{"formula": "HfS2 on HfSe2", "xc": "r2SCAN+rVV10 with HSE06 band edges", "remark": "this method failed a lab check: barrier for holes", "band offset VBM(HfSe2) − VBM(HfS2) [eV]": 0.994}